Simulation summary

tetragonal W<sub>11</sub>V<sub>5</sub> in P4/mmm, tetragonal, neutral vanadium vacancy (Vac<sub>V</sub>) (site 1 of 3), 32-atom supercell by r2SCAN -> avg. 1NN radial relaxation around the defect (+ outward, − inward) -0.038 Å, max. displacement of host atoms 0.039 Å